At the r2SCAN level, hexagonal KZnBe₃F₉ (P-6c2) shows a distance to the convex hull of 0.0 meV atom⁻¹, a cohesive energy E_c of 4.82 eV atom⁻¹ and a ρ of 2.79 g/cm3.
According to r²SCAN+U+rVV10, monoclinic Tl₃MoCl₇ (Cm) has a distance to the convex hull of 81 meV atom⁻¹, a ρ of 4.79 g/cm3 and an energy of formation including the spin-orbit interaction of -1.061 eV atom⁻¹.
According to r2SCAN, rhombohedral titanium niobium phosphate (R3c) has a distance to the convex hull of 0.0 meV atom⁻¹, a cohesive energy E_c of 5.96 eV atom⁻¹ and a ρ of 2.99 g/cm3.
At the r2SCAN level, clinohedrite (CaZnSiO₄·H₂O) shows a distance to the convex hull of 0.0 meV atom⁻¹, a cohesive energy E_c of 5.00 eV atom⁻¹ and a ρ of 3.35 g/cm3. In experiments on it, the density is 3.33 g/cm³ (clinohedrite, specific gravity of mineral).